Formula  Symmetry  Case  Theory  Result
Li3AlP2  Ibam  temperature: 300  Boltzmann equation in PET-MAD, on a structure that the potential relaxed and DFT didn't  mean lattice thermal conductivity at 300 K by the Boltzmann equation in a learned potential 8.11 W/(m K); lattice thermal conductivity in its best direction at 300 K by the Boltzmann equation in a learned potential 11.28 W/(m K); lattice thermal conductivity in its worst direction at 300 K by the Boltzmann equation in a learned potential 6.19 W/(m K); ratio of the best direction's lattice thermal conductivity to the worst's at 300 K by the Boltzmann equation in a learned potential 1.82; mean lattice thermal conductivity with one isotope of each element at 300 K by the Boltzmann equation in a learned potential 8.36 W/(m K); mean width of the phonons, as a share of their frequency, at 300 K by the Boltzmann equation in a learned potential 1.1 %
ThPoO  P4/nmm  -  r²SCAN  density 9.70 g/cm³; energy above competing phases -94 meV/atom; cohesive energy 6.37 eV/atom